First-principles data

With PBEsol, we obtain for Sc2O2Te in P-3m1 a min. optical phonon freq. at Γ (imag. as negative) of 120.1 cm-1, a mean linear expansion coefficient α at 300 K of 10.32 10⁻⁶/K, a CTE perpendicular to c at 300 K of 9.689 10⁻⁶/K, an α$_{c}$ at 300 K of 11.58 10⁻⁶/K, a Grüneisen γ(300 K) of 1.642 and a C$_{p}$(300 K) of 107.75 J/(mol K).
With PBEsol+DMFT, we obtain for the ErTiGe (100) surface in #129 (film 4.0 angstroms in thickness) an electronic specific-heat coefficient γ of 25.710 mJ/(mol K²).
Calculations on La$_{3}$InGa in #69 with r2SCAN yield an E$_{hull}$ of 16 meV/atom, a cohesive energy E$_{c}$ of 3.97 eV per atom, a D(E$_{F}$) of 0.73 per eV per atom, a bare Sommerfeld coefficient of 8.60 mJ/(mol K²) and a D$_{calc}$ of 6.58 g/cm3.
Calculations on RuNi$_{3}$Co$_{2}$ in #156 with PBEsol+DMFT yield an electronic specific-heat coefficient γ of 60.18 mJ/(mol K²).
Calculations on Sn$_{3}$SbTe$_{2}$ in #107 with r2SCAN+rVV10 yield an E$_{hull}$ of 23 meV/atom, a cohesive energy E$_{c}$ of 3.20 eV per atom, a D(E$_{F}$) of 0.33 per eV per atom, a bare Sommerfeld coefficient of 4.68 mJ/(mol K²), a D$_{calc}$ of 6.63 g/cm3 and a DFT+SOC formation energy of -0.163 eV per atom.
With r2SCAN, harmonic, at constant volume, we obtain for AlN a harmonic heat capacity C$_{V}$ at 298 K (r2SCAN) of 29.6 J/(mol K). When AlN (P63mc) is measured, the heat capacity is 30.6 J/(mol K) (ceramic).
Calculations on MoZn$_{6}$ in #225 with r2SCAN yield a molar heat capacity at constant volume at 50 K of 56.7 J/(mol K), a molar heat capacity at constant volume at 100 K of 120.4 J/(mol K), a molar heat capacity at constant volume at 200 K of 157.5 J/(mol K), a molar heat capacity at constant volume at 298 K of 166.6 J/(mol K), a molar heat capacity at constant volume at 600 K of 172.9 J/(mol K) and a molar heat capacity at constant volume at 1000 K of 173.6 J/(mol K).
Calculations on TiPt$_{3}$Al$_{5}$ in #44 (+1% strain applied along the [100] axis) with PBEsol+DMFT yield an electronic specific-heat coefficient γ of 13.464 mJ/(mol K²).